Simulation summary

Q: What does DFT (r2SCAN) give for tetragonal Mg<sub>2</sub>Pt (No. 140)?
A: The states at Fermi level with spin-orbit coupling is 0.24 per eV per atom and the cohesive energy with spin-orbit coupling is 3.57 eV/atom.

Task: estimate the DFT (r2SCAN) result for monoclinic Zr<sub>2</sub>Au (No. 12).
Answer: states at Fermi level with spin-orbit coupling 0.48 per eV per atom

Task: estimate the DFT (r2SCAN) result for monoclinic Hf<sub>3</sub>Zr<sub>2</sub>N<sub>4</sub> (No. 12).
Answer: states at Fermi level with spin-orbit coupling 0.33 per eV per atom and cohesive energy with spin-orbit coupling 7.10 eV/atom

Task: estimate the DFT (r2SCAN) result for hexagonal YbAgSi (No. 189).
Answer: states at Fermi level with spin-orbit coupling 2.17 per eV per atom